Formula, Symmetry, Case, Theory, Remark, Result
(H3O)2ZrF6, C2/c, "(010) surface, ending in 2 H over 2 F", r2SCAN+rVV10, -, surface energy 0.3 J/m2
yttrium titanium oxysulfide, "I4/mmm, No. 139", -, r²SCAN, -, gap slope with pressure -0.3 meV/GPa; theoretical gap slope with log volume 0.04 eV; theoretical least direct gap slope with log volume 0.04 eV; hydrostatic bulk modulus 140 GPa
InRhSbO6, P-31c, -, r²SCAN, -, mean Bader basin volume (In) 11.9 Å³; mean Bader basin volume (Rh) 10.8 Å³; mean Bader basin volume (Sb) 9.0 Å³; mean Bader basin volume (O) 12.3 Å³
VB₄, "C2/m, No. 12", -, r²SCAN, -, volume 8 Å³/atom
SnNaKF₆, "Pna2₁, No. 33", -, r²SCAN, signs depend on the cell's orientation, second-harmonic coefficient (d31) 0.03 pm/V; second-harmonic coefficient (d33) 0.02 pm/V; second-harmonic coefficient (d32) -0.01 pm/V
HfTaZn4, F-43m, -, r²SCAN, -, states at the Fermi level 0.52 per eV per atom
RhHfY, "Imma, No. 74", -, r²SCAN, -, reflectance (450 nm) 50 %; reflectance (550 nm) 51 %; reflectance (633 nm) 54 %; reflectance (650 nm) 54 %
CuSb3(PO4)6, R3, at 600 K, r²SCAN, -, frequency below which heat is carried (50%) 59 cm-1; frequency below which heat is carried (90%) 267 cm-1
Ba₂TeF₂, "I4/mmm, No. 139", -, r2SCAN+rVV10, -, hole mass (in the ab plane) 0.58 m_e
HfZrC, Imma, -, r²SCAN, -, shear modulus 77 GPa; Young's modulus 196 GPa
CaNiSi2, R-3m, -, r²SCAN, -, resistivity times mean free path along worst axis 24.0 ×10⁻¹⁶ Ω m²
ordered Hf₁.₅Ti₀.₅Pb, "Fmm2, No. 42", -, HSE06, -, volume 22 Å³/atom
CdSrSi, "P6₃/mmc, No. 194", -, r²SCAN, -, reflectance (450 nm) 45 %; reflectance (550 nm) 54 %; reflectance (633 nm) 58 %; reflectance (650 nm) 57 %
Rh2PtSn4, R-3m, -, r²SCAN, -, theoretical band gap 0.0 eV
Dy3GaS6, Cmc21, -, r²SCAN, -, vibrational free energy (50 K) 36 meV/atom; vibrational free energy (100 K) 33 meV/atom; vibrational free energy (200 K) 15 meV/atom; vibrational free energy (298 K) -12 meV/atom; vibrational free energy (600 K) -138 meV/atom; vibrational free energy (1000 K) -364 meV/atom
Ti2C, R-3m, -, r2SCAN+D3(BJ), -, density of states within about 0.4 eV of the Fermi level 0.640 states/eV per atom
Nd2Cu(SO4)2(TeO3)2, P-1, at 300 K, r²SCAN, -, cubic forces at classical thermal displacements percent of harmonic 14
Au₂SiSe₃, "Cmc2₁, No. 36", -, MVS, -, theoretical smallest direct gap 2.037 eV
ordered Ba₀.₇₅Ca₀.₂₅Te, "Cmmm, No. 65", "(001) biaxial strain, ε = +1%", HSE06, -, theoretical smallest direct gap 2.297 eV
ordered PtSe₀.₅S₀.₅, "P-4m2, No. 115", conduction-band electrons, r2SCAN + spin-orbit coupling, "The undoped crystal's own electrons and holes change the coefficient by 10 μV/K or more up to 10¹⁹ per cm³ at 600 K and up to 10¹⁹ at 900 K, and the second set's often at heavier doping and lower temperature too. Those values hang on the gap, and on giving electrons and holes the same relaxation time. r2SCAN usually makes a gap too narrow. HSE06 gives these bands a gap of 1.38 eV", Seebeck coefficient at 600 K (doping 1e+18 per cm³) -162 μV/K; Seebeck coefficient at 600 K (doping 1e+19 per cm³) -366 μV/K; Seebeck coefficient at 600 K (doping 1e+20 per cm³) -198 μV/K; Seebeck coefficient at 600 K (doping 1e+21 per cm³) -83 μV/K
Sc2O2Se, P63/mmc, at 600 K, r²SCAN, -, lattice thermal conductivity (a) 6.4 W/(m K); lattice thermal conductivity (b) 6.4 W/(m K); lattice thermal conductivity (c) 6.2 W/(m K)
VBaC, "Pmm2, No. 25", -, r²SCAN, -, theoretical band gap 0.0 eV
YbAgGe, P-62m, -, vdW-DF-cx, -, bulk modulus 80 GPa
Sc₂SrS₄, "Cmcm, No. 63", -, r2SCAN shifted to the HSE06 gap, -, refractive index at 589 nm (along a) 2.74; refractive index at 589 nm (along b) 2.69; refractive index at 589 nm (along c) 2.73